Calculated properties

Calculations on LaAlGa2 (space group P-3m1) with hybrid DFT (HSE06) yield a cell volume V of 187.0 Å³ and a number of atoms in the cell of 8.
Calculations on Pb4SnSe3Te2 (space group Cm) with PET-OMAD-S (machine-learned potential) yield a volume of the conventional unit cell (Z = 2) of 598.2 Å³.
With DFT-PBEsol, we obtain for vacancy-ordered double perovskite Rb2PtCl6 a volume of the unit cell of 961.6 Å³, a number of atoms in the cell of 36 and a volume per atom of 26.71 Å³.
With DFT (r2SCAN), we obtain for Li2MgGeTe4 (space group Pmn21) a cell volume V of 501.1 Å³ and a number of atoms in the cell of 16.
Calculations on Nb2Se5 (space group I4/mmm) with DFT (LDA) yield a unit cell volume of 534.9 Å³, a number of formula units Z of 2 and a volume per atom of 38.20 Å³.
With DFT (r2SCAN), we obtain for LaPt2SbAs (space group P4/nmm) a unit cell volume of 213.8 Å³, a number of atoms in the cell of 10 and a volume per atom of 21.38 Å³.
With PET-OMat-S (machine-learned potential), we obtain for Ti2Mo8AlNi (space group P-1) a volume of the unit cell of 184.7 Å³, a number of formula units Z of 1 and a volume per atom of 15.39 Å³.
With DFT-PBEsol, we obtain for LiBa2AgSb2 (space group P-6m2) a unit cell volume (Z = 1) of 183.0 Å³.